Calculated properties

RbAuO2 (Cmcm) / r2SCAN / absolute value of the nuclear quadrupole coupling constant of oxygen 8.84 MHz / highest O NQR frequency 2.59 MHz
CaPd2Ge2 (I4/mmm) / r2SCAN / absolute value of the nuclear quadrupole coupling constant of germanium 19.0 MHz / highest Ge NQR frequency 3.17 MHz
SrLaMgRuO6 (Pc) / r2SCAN / absolute value of the nuclear quadrupole coupling constant of lanthanum 47.8 MHz / highest La NQR frequency 10.0 MHz / EFG Vzz (Mg) 0.10 ×10²¹ V/m² / (Vxx − Vyy)/Vzz at the Mg site 0.33 / absolute value of the nuclear quadrupole coupling constant of magnesium 0.480 MHz / highest Mg NQR frequency 0.141 MHz
C8H9NO9Zn (P-1) / r2SCAN+rVV10 / absolute value of the nuclear quadrupole coupling constant of zinc 5.23 MHz / highest Zn NQR frequency 1.49 MHz
LaGaSnGe (Pmmm) / r2SCAN / absolute value of the nuclear quadrupole coupling constant of germanium 59.3 MHz / highest Ge NQR frequency 9.70 MHz
Hf4SiC2Sb (P-6m2) / r2SCAN / absolute value of the nuclear quadrupole coupling constant of antimony 246 MHz / highest Sb NQR frequency 73.8 MHz
Y2ScAlS6 (R3) / r2SCAN / absolute value of the nuclear quadrupole coupling constant of aluminum 0.247 MHz / highest Al NQR frequency 0.074 MHz
CaMn2PuO6 (Cm) / r2SCAN+U / absolute value of the nuclear quadrupole coupling constant of manganese 4.88 MHz / highest Mn NQR frequency 1.39 MHz
CaPt5Ga2 (Immm) / r2SCAN / absolute value of the nuclear quadrupole coupling constant of gallium 28.5 MHz / highest Ga NQR frequency 16.2 MHz
BaNiTeO6 (P312) / r2SCAN+U / absolute value of the nuclear quadrupole coupling constant of oxygen 7.43 MHz / highest O NQR frequency 2.06 MHz
C8H20Cl2CoN4O4 (P-1) / r2SCAN+rVV10 / absolute value of the nuclear quadrupole coupling constant of chlorine 9.72 MHz / highest Cl NQR frequency 4.97 MHz
C28H38Cl2Cu2N2P2PtS2 (P-1) / r2SCAN+rVV10 / absolute value of the nuclear quadrupole coupling constant of copper 33.0 MHz / highest Cu NQR frequency 18.8 MHz / EFG Vzz (P) -5.62 ×10²¹ V/m² / (Vxx − Vyy)/Vzz at the P site 0.08 / EFG Vzz (S) -23.0 ×10²¹ V/m² / (Vxx − Vyy)/Vzz at the S site 0.78
ScIrIn2 (Cmcm) / r2SCAN / absolute value of the nuclear quadrupole coupling constant of indium 195 MHz / highest In NQR frequency 32.4 MHz
ScInTeO6 (P-31c) / r2SCAN / absolute value of the nuclear quadrupole coupling constant of indium 18.5 MHz / highest In NQR frequency 3.09 MHz / EFG Vzz (Te) 2.02 ×10²¹ V/m² / (Vxx − Vyy)/Vzz at the Te site 0.00 / EFG Vzz (O) 11.6 ×10²¹ V/m² / (Vxx − Vyy)/Vzz at the O site 0.58
orthorhombic MnCoSi (Pnma) / r2SCAN / absolute value of the nuclear quadrupole coupling constant of cobalt 23.2 MHz / highest Co NQR frequency 4.94 MHz / EFG Vzz (Si) 2.42 ×10²¹ V/m² / (Vxx − Vyy)/Vzz at the Si site 0.19
gallium bismide (GaBi) (P4/nmm) / r2SCAN+rVV10 / absolute value of the nuclear quadrupole coupling constant of bismuth 242 MHz / highest Bi NQR frequency 40.4 MHz
CaCuAs (P63/mmc) / r2SCAN / absolute value of the nuclear quadrupole coupling constant of copper 52.3 MHz / highest Cu NQR frequency 26.2 MHz / EFG Vzz (As) -3.06 ×10²¹ V/m² / (Vxx − Vyy)/Vzz at the As site 0.00 / absolute value of the nuclear quadrupole coupling constant of arsenic 23.0 MHz / highest As NQR frequency 11.5 MHz
Zn2AlAsO6 (C2/c) / r2SCAN / absolute value of the nuclear quadrupole coupling constant of aluminum 6.61 MHz / highest Al NQR frequency 1.98 MHz / EFG Vzz (As) 3.73 ×10²¹ V/m² / (Vxx − Vyy)/Vzz at the As site 0.97 / absolute value of the nuclear quadrupole coupling constant of arsenic 28.0 MHz / highest As NQR frequency 16.0 MHz
Rb2SrPuBr6 (P21/c) / r2SCAN+U / absolute value of the nuclear quadrupole coupling constant of strontium 4.45 MHz / highest Sr NQR frequency 0.693 MHz
Ni5Zn2B2 (Cmce) / r2SCAN / absolute value of the nuclear quadrupole coupling constant of boron 0.082 MHz / highest B NQR frequency 0.044 MHz
La2Zn2InGa (P3m1) / r2SCAN / absolute value of the nuclear quadrupole coupling constant of gallium 14.2 MHz / highest Ga NQR frequency 7.09 MHz
Gd2AsCl2 (P-3m1) / r2SCAN+rVV10 / absolute value of the nuclear quadrupole coupling constant of arsenic 5.72 MHz / highest As NQR frequency 2.86 MHz / EFG Vzz (Cl) -1.51 ×10²¹ V/m² / (Vxx − Vyy)/Vzz at the Cl site 0.00 / absolute value of the nuclear quadrupole coupling constant of chlorine 2.99 MHz / highest Cl NQR frequency 1.49 MHz
Na2LiTiF6 (P21/c) / r2SCAN+U / absolute value of the nuclear quadrupole coupling constant of lithium 0.062 MHz / highest Li NQR frequency 0.032 MHz / EFG Vzz (Ti) 7.91 ×10²¹ V/m² / (Vxx − Vyy)/Vzz at the Ti site 0.20 / absolute value of the nuclear quadrupole coupling constant of titanium 47.2 MHz / highest Ti NQR frequency 10.1 MHz
BaZn2GaSi (I4mm) / r2SCAN / absolute value of the nuclear quadrupole coupling constant of zinc 9.63 MHz / highest Zn NQR frequency 2.81 MHz / EFG Vzz (Ga) 0.45 ×10²¹ V/m² / (Vxx − Vyy)/Vzz at the Ga site 0.00 / absolute value of the nuclear quadrupole coupling constant of gallium 1.87 MHz / highest Ga NQR frequency 0.934 MHz
BaAg2GaS4 (I222) / r2SCAN / absolute value of the nuclear quadrupole coupling constant of sulfur 19.0 MHz / highest S NQR frequency 9.59 MHz